Calculated properties

BaSrScNbO6 (Cm), biaxially strained by +1% in the (001) plane by r²SCAN+D3(BJ)-ATM -> lowest ω_opt(Γ) (< 0 if imaginary) -25.14 cm-1, ε_∞ (isotropic average) 4.633, directionally averaged long-wavelength refractive index 2.152
Sc2Se3 (C2/c) by DFT-r2SCAN -> one-dimensional r.m.s. amplitude of vibration of scandium atoms at 298 K 0.092 Å, one-dimensional r.m.s. amplitude of vibration of selenium atoms at 298 K 0.093 Å